Compound, Space group, Method, net moment m per formula unit [μB]
stannite Cu2CdGeSe4, I-42m, r2SCAN meta-GGA, 0.00